{"formula": "titanium", "sg": "Fm-3m", "xc": "EAM (force field)", "unit cell volume [Å³]": 71.71, "number of atoms in the cell": 4, "volume per atom [Å³]": 17.93}
{"formula": "Rb2NaP", "sg": "P63/mmc", "xc": "PET-OMAD-S (machine-learned potential)", "unit cell volume (Z = 2) [Å³]": 264.6}
{"formula": "HfZr4CN4", "sg": "R-3m", "xc": "PET-OMAD-S (machine-learned potential)", "conventional cell volume (hexagonal axes, 30 atoms) [Å³]": 356.6, "volume per atom [Å³]": 11.89}
{"formula": "ScAlCr2O6", "sg": "R3", "xc": "r2SCAN+U", "unit-cell volume (hexagonal axes, 30 atoms) [Å³]": 297.0}
{"formula": "Ti4CrMoCo2", "sg": "P4/mmm", "xc": "PBEsol", "cell volume V [Å³]": 108.1, "number of formula units Z": 1}
{"formula": "Sr2OsO6", "sg": "Fm-3m", "xc": "PBE", "conventional cell volume (Z = 4) [Å³]": 505.8}
{"formula": "K3CuMo2O8", "sg": "P21/c", "xc": "r²SCAN", "unit-cell volume [Å³]": 471.8, "number of formula units Z": 2}
{"formula": "SiWO5", "sg": "Pm", "xc": "rev-vdW-DF2", "unit cell volume [Å³]": 91.52, "number of atoms in the cell": 7, "volume per atom [Å³]": 13.07}